First-principles data

## Ba4BiSbO in I4mm
DFT (r2SCAN) results
electron-phonon coupling strength calculated with r2SCAN at a hole concentration of 0.1 per atom: 0.15
logarithmic average phonon frequency ω_log at 0.1 holes per atom in r2SCAN: 7.1 meV
T_c (anisotropic, r2SCAN, 0.1 holes/atom): 0.0 K
r2SCAN T_c for p-type doping of 0.1 holes per atom: 0.0 K

## Ag2ZnSiTe4 in I-4
DFT (r2SCAN) results
electron-phonon coupling strength calculated with r2SCAN at a hole concentration of 0.1 per atom: 0.43
logarithmic average phonon frequency ω_log at 0.1 holes per atom in r2SCAN: 7.7 meV
T_c (anisotropic, r2SCAN, 0.1 holes/atom): 0.5 K
r2SCAN T_c for p-type doping of 0.1 holes per atom: 0.4 K